[r2SCAN+rVV10] LaSbS3 (Pnma): bulk modulus = 60 GPa
[r2SCAN] Rh₆HoGe₄ (#187): bulk modulus = 199 GPa
[PET-MAD-S 1.6 (machine-learned potential)] Sc3ZnAl2 (P4/mmm): bulk modulus = 73 GPa
[r2SCAN] Ga2V3O8 (P63mc): bulk modulus = 193 GPa
[HSE06] GaYO₂Te (#99): bulk modulus = 99 GPa
[r2SCAN] TaTi₄C₅ (#87): bulk modulus = 279 GPa
[HSE06] PdRuAs (#216): bulk modulus = 205 GPa
[r2SCAN] AlGaCuLa (#160): bulk modulus = 75 GPa
[rVV10] Sn₂WS₆ (#148): bulk modulus = 39 GPa